La4Rh3Pt9 in Pm-3m was studied in DFT-r2SCAN, where its unit cell volume equals 590.1 Å³ and its number of atoms in the cell equals 32.
Within r2SCAN+rVV10, Ba9In4 in I4/m, #87 is found to have a unit cell volume (26 atoms) of 1160 Å³.
B2BaS4 in Cc, #9 was studied in DFT-PBEsol, where its unit cell volume equals 580.2 Å³ and its number of atoms in the cell equals 28.
Within DFT-r2SCAN, B3IrRh3 in R-3, #148 is found to have a unit cell volume (hexagonal axes, 42 atoms) of 462.8 Å³ and a volume per atom of 11.02 Å³.
BaLa4O13Si3 in P63, #173 was studied in DFT-r2SCAN, where its unit cell volume equals 607.7 Å³ and its number of atoms in the cell equals 42.
Within DFT-PBEsol, ZrZn2Al in P4/mmm is found to have a unit cell volume of 64.89 Å³ and a number of formula units Z of 1.
SiSF2 in Amm2 was studied in r2SCAN+rVV10, where its unit cell volume equals 139.9 Å³ and its number of formula units Z equals 2.
Within WC, Al4NP3 in P-43m, #215 is found to have a unit cell volume of 139.2 Å³ and a number of formula units Z of 1.
Within HISS, BaGeNi2 in P63/mmc, #194 is found to have a unit cell volume (Z = 2) of 161.0 Å³ and a volume per atom of 20.13 Å³.
HKSZn in R-3m, #166 was studied in DFT-r2SCAN, where its unit cell volume (hexagonal axes) equals 469.1 Å³ and its number of formula units Z equals 6.
Within DFT-PBEsol, IrSbTe in Pmn21, #31 is found to have a unit cell volume (Z = 2) of 136.8 Å³.
Al4As5In2P in P3m1, #156 was studied in DFT-HSE06, where its unit cell volume (Z = 1) equals 290.0 Å³ and its volume per atom equals 24.17 Å³.